First-principles data

GaAlSe3 (space group Cc), (010) surface, ending in AlSe2 over Ga2Se2, from the bulk band edges / HSE06 / CBM depth below vacuum 3.52 eV
La<sub>8</sub>Bi<sub>4</sub>SbTe<sub>3</sub> (space group No. 166) / r2SCAN+rVV10 / imaginary part of the interband dielectric function at 3 eV 10 / imaginary part of the interband dielectric function at 5 eV 11
C<sub>30</sub>H<sub>30</sub>Dy<sub>2</sub>N<sub>2</sub>O<sub>16</sub> (space group No. 2) / r2SCAN+rVV10 / number of 2p electrons per nitrogen atom in filled states 2.9 / DOS-weighted average of E − E<sub>VBM</sub> over occupied N 2p states -3.90 eV / number of 1s electrons per hydrogen atom in filled states 0.6 / DOS-weighted average of E − E<sub>VBM</sub> over occupied H 1s states -5.08 eV / number of 5d electrons per dysprosium atom in filled states 1.1 / DOS-weighted average of E − E<sub>VBM</sub> over occupied Dy 5d states -3.51 eV
Ti<sub>2</sub>Co<sub>3</sub>In (space group No. 123) / r2SCAN / titanium site moment -0.07 μ_B